According to r²SCAN, B2 MnNi (Pm-3m) has a volume of the unit cell (2 atoms) of 24.92 Å³.
At the r²SCAN+rVV10 level, Rb4NaCuO3 (Immm) shows a volume of the unit cell (Z = 2) of 409.5 Å³.